Computed values

CrO$_{12}$W$_3$ (space group Cm) | DFT (r2SCAN) | cell volume 439.1 Å³ | number of atoms in the cell 32 | volume per atom 13.72 Å³